Formula  Space group  Functional  Result
InGaAsSb  R3m, No. 160  PBEsol  cell volume V (hexagonal axes) 343.2 Å³; number of formula units Z 3
Ag (metallic silver)  Fm-3m, No. 225  rVV10  conventional cell volume (4 atoms) 72.61 Å³
GaAlNAs  P3m1  PET-MAD-S 1.6 (machine-learned potential)  cell volume V 66.00 Å³; number of formula units Z 1
Mg2Pb2SeTe3  P-4m2, No. 115  r2SCAN+rVV10  volume of the unit cell 303.4 Å³; number of formula units Z 1
cubic CsPbBr3  Pm-3m  MACE-MPA-0 (machine-learned potential)  volume of the conventional unit cell 217.4 Å³; number of atoms in the cell 5
V2OF5  P1, No. 1  r2SCAN  cell volume (Z = 1) 100.2 Å³
ZrTeO4  P2_1/c, No. 14  r2SCAN  unit cell volume (Z = 4) 323.0 Å³; volume per atom 13.46 Å³
MgIn2Se4  P21/m  r2SCAN+rVV10  cell volume (14 atoms) 384.0 Å³; volume per atom 27.43 Å³
antifluorite potassium monoxide  Fm-3m, No. 225  HSE06  volume of the unit cell (12 atoms) 263.1 Å³
CaPd2As  Pnma, No. 62  r2SCAN  volume of the conventional unit cell (Z = 4) 296.3 Å³
Mo2S2SeTe  P3m1  vdW-DF  unit cell volume (6 atoms) 137.4 Å³; volume per atom 22.90 Å³
LaGe2TaO8  I-4m2, No. 119  PBE  conventional cell volume (Z = 2) 315.4 Å³
PbSc2S4  Pnma, No. 62  r2SCAN  unit cell volume 607.3 Å³; number of atoms in the cell 28
Y2SnS4  C2/m  HSE06  unit-cell volume (Z = 2) 371.8 Å³
pyrite-type rhodium ditelluride  -  optB88-vdW  unit cell volume (12 atoms) 281.4 Å³
Y2(PO4)F3  P2_1/m, No. 11  r2SCAN  volume of the conventional unit cell 295.0 Å³; number of formula units Z 2
MgAuSb  F-43m, No. 216  PBEsol  cell volume (12 atoms) 268.5 Å³; volume per atom 22.37 Å³
LaYO2(O2)  Cm, No. 8  r2SCAN  cell volume 169.7 Å³; number of formula units Z 2; volume per atom 14.14 Å³
Zr2V2CN3  Pm, No. 6  PBEsol  unit-cell volume 82.31 Å³; number of formula units Z 1
MgCoSb  F-43m, No. 216  HSE06  unit cell volume 212.9 Å³; number of formula units Z 4
BeGa2GeN4  I-42m  r2SCAN  unit cell volume 164.5 Å³; number of atoms in the cell 16
LaZrPt2Ge2  P-3m1, No. 164  vdW-DF2  volume of the unit cell (6 atoms) 133.0 Å³
Rb2Mg5Sn3  I4/mmm, No. 139  LDA  volume of the conventional unit cell 565.5 Å³; number of atoms in the cell 20
ordered Ge0.75Sn0.25  P3m1, No. 156  GFN1-xTB (tight binding)  unit cell volume 209.9 Å³; number of atoms in the cell 8